Computed values

In4AlAs5 (I-4, tetragonal); DFT-PBEsol; compression modulus: 58 GPa
CoBe (Pm-3m); DFT (r2SCAN); maximum local magnetic moment: 0.51 μB; magnetic polarization J: 0.31 T; Fermi-level spin polarization magnitude: 64 %; lowest energy among non-FM spin configurations, referenced to FM: 13.3 meV per magnetic atom